CPu3Sb (space group No. 221) was studied in r²SCAN, where its reflectance at 450 nm equals 36 %, its reflectance at 550 nm equals 44 %, its reflectance at 633 nm equals 46 % and its reflectance at 650 nm equals 46 %.

CdSnZn2O4 (space group P2/m) was studied in WC, where its calculated E_gap equals 0.00 eV.

BiTiNbO6 (space group P1) was studied in r2SCAN shifted to the HSE06 gap + spin-orbit coupling, where its direct absorption edge (α = 1 μm⁻¹) equals 3.77 eV, its calculated energy difference ΔE (absorption onset minus band gap) equals 0.28 eV, its direct absorption edge (α = 10 μm⁻¹) equals 4.00 eV, its α_dir(589 nm) equals 0.00 per μm and its photovoltaic efficiency limit of a 0.5 μm film from direct optical transitions equals 0.4 %.

InxGa1−xN (x = 0.125)/GaN (substrate: Al0.125Ga0.875N(0001)) was studied in HSE06 + spin-orbit coupling, where its barrier height for electrons going from the first layer to the second layer equals 0.353 eV, its calculated band gap of the first layer equals 2.730 eV and its calculated band gap of the second layer equals 3.241 eV.

Within optB88-vdW, BGaTi (space group No. 187) ((0001) in-plane biaxial strain of +1%) is found to have a volume of 12.5 A^3/atom.

Al7Cr2Zn2 (space group No. 12) was studied in r²SCAN, where its d ln μ/d ln V of the magnetic moment μ equals 2.22 and its bulk modulus equals 95.1 GPa.

Within r2SCAN+rVV10, AuGe4Te5 (space group No. 139) is found to have a C_abs/V of a small sphere in water (400–700 nm) of 6.8 μm²/μm³ and a C_abs/V of a small sphere in water (700–1350 nm) of 1.4 μm²/μm³.

Within r²SCAN, the (001) surface of Hf2NbIn (space group P4/mmm) (ending in Hf over Nb) is found to have a work function Φ of 3.23 eV.

Within HLE17, a (010)-oriented Al2As3B3Sb2 surface (space group No. 44) (7.5 Å thick) is found to have a calculated E_gap of 0.00 eV.

Hf2Nb2C3 (space group C2/m) was studied in r²SCAN, where its avg. Bader charge (Hf) equals 1.83 e, its avg. Bader charge (Nb) equals 1.24 e and its avg. Bader charge (C) equals -2.04 e.

a (11-20)-oriented rhombohedral BiFeO3 surface (outermost layer O, subsurface O and O, from the bulk band edges) was studied in r2SCAN+U, where its E_vac − E_CBM equals 4.15 eV.

Within r2SCAN+rVV10 with HSE06 band edges, LaOCl on ZrSeS is found to have a barrier height for electrons going from the bottom layer to the top layer of 2.74 eV.

Ba3Bi6In2Sn (space group No. 164) was studied in r2SCAN+rVV10, where its centre of gravity of the occupied Sn 5s states with respect to the Fermi energy equals -6.89 eV, its 5p orbital population per Sn atom (occupied states) equals 2.4, its 6s orbital population per Bi atom (occupied states) equals 1.8, its centre of gravity of the occupied Bi 6s states with respect to the Fermi energy equals -10.77 eV, its 6p orbital population per Bi atom (occupied states) equals 3.6 and its centre of gravity of the occupied Bi 6p states with respect to the Fermi energy equals -2.32 eV.

Mn3Ti2Zr3 (space group No. 183) was studied in r²SCAN, where its volume equals 17.8 A^3/atom.

Br6NpSb (space group No. 5) was studied in r2SCAN+rVV10, where its total magnetic moment per atom equals 0.00 μ_B/atom.

Ge2Se3Sr (space group No. 164) was studied in LDA, where its volume equals 23.9 A^3/atom.

Within r²SCAN, CuPt4Sb3Y2 (space group No. 115) is found to have a bare intraband plasma frequency ħω_p of 3.87 eV, a smallest eigenvalue of the unscreened plasma frequency tensor of 3.05 eV, an energy of the lowest-lying plasmon of 14.78 eV, a solar absorptance of an opaque sample of 47 %, a fraction of daylight transmitted by a 10-nm-thick film of 33 % and a spectral width of the hyperbolic regime of 0.00 eV.

Ba15VGe16Si16 (space group P1) was studied in r²SCAN (remark: the magnetic order is undecided), where its maximum on-site magnetic moment equals 2.63 Bohr magnetons, its μ_0M equals 0.03 T and its E(lowest non-FM order) − E(FM) equals -1 meV per magnetic atom.

Within r2SCAN + spin-orbit coupling, hole-type charge carriers in Ag2PdS (space group No. 63) (remark: The undoped crystal's own electrons and holes change the coefficient by 10 μV/K or more up to 10²¹ per cm³ at 300 K, up to 10²¹ at 600 K and up to 10²¹ at 900 K, and the second set's often at heavier doping and lower temperature too. Those values, of which some even have their sign reversed, hang on the overlap, and on giving electrons and holes the same relaxation time. r2SCAN can close a real gap. HSE06 gives these bands no gap) is found to have an absolute Seebeck coefficient S(T = 600 K) at doping level N = 1e+18 cm⁻³ of -3 μV/K, an absolute Seebeck coefficient S(T = 600 K) at doping level N = 1e+19 cm⁻³ of -3 μV/K, an absolute Seebeck coefficient S(T = 600 K) at doping level N = 1e+20 cm⁻³ of -3 μV/K and an absolute Seebeck coefficient S(T = 600 K) at doping level N = 1e+21 cm⁻³ of 1 μV/K.

Within r²SCAN, CrGaPd6 (space group No. 123) is found to have a total magnetic moment per atom of 0.00 μ_B/atom.

Within PET-OMat-S (machine-learned potential), As2Ga4NSb (space group No. 121) is found to have a formation enthalpy of -0.20 eV per atom.

CsIrF6 (space group R-3) was studied in r2SCAN shifted to the HSE06 gap, where its static refractive index n(0) equals 1.64, its electronic part of the relative permittivity (ε_el) equals 2.69, its refractive index at a wavelength of 589 nm equals 1.62, its optical anisotropy Δn in the long-wavelength limit equals 0.003, its birefringence at a wavelength of 589 nm equals 0.049 and its direct absorption edge (α = 1 μm⁻¹) equals 2.03 eV.

AlBiMg2O6 (space group No. 146) was studied in r²SCAN, where its 15 component of the elastic stiffness tensor in Voigt notation equals -16.0 GPa.

Ag2GeIn2Se6 (space group No. 9) was studied in optB86b-vdW, where its formation enthalpy equals -0.32 eV per atom.

Within r2SCAN shifted to the HSE06 gap, Ca2F8HgLi (space group No. 2) is found to have a calculated energy difference ΔE (absorption onset minus band gap) of 0.10 eV, an α_dir(589 nm) of 10 per μm and a photovoltaic efficiency limit of a 0.5 μm film from direct optical transitions of 22.9 %.

Within r2SCAN+rVV10, H13N3O8S2 (space group No. 15) is found to have an energy above the convex hull of 0.0 meV per atom, an E_coh per atom of 3.80 eV per atom and a density ρ of 1.92 g/cm3. As measured, it has a density of 1.83 g/cm³ (letovicite).

Within r²SCAN, CuGeNO (space group No. 26) is found to have an energy above the convex hull of 102 meV per atom, an E_coh per atom of 4.48 eV per atom and a density ρ of 5.23 g/cm3.

Within r²SCAN, Pb5Se4Te (space group I4/mmm) is found to have a m_e* of 0.16 m₀.

LuO4W (space group No. 88) was studied in r2SCAN+U, where its Weiss temperature equals -5.4 K.

C18H13Br (space group No. 2) was studied in r2SCAN+rVV10, where its modulus of rigidity equals 4.1 GPa, its Young's modulus equals 11.0 GPa, its Poisson coefficient equals 0.33, its density ρ equals 1.57 g/cm3, its bulk modulus equals 10.7 GPa and its universal anisotropic index equals 1.8.

Within r²SCAN, SrAl2O(BO3)2 (space group R32) (remark: signs depend on the cell's orientation) is found to have a piezoelectric modulus d11 of 3.6 pC/N and a piezoelectric modulus d14 of -9.3 pC/N.

Within LDA, ordered Al1.5In0.5S3 (space group No. 146) is found to have a volume of 17.8 A^3/atom.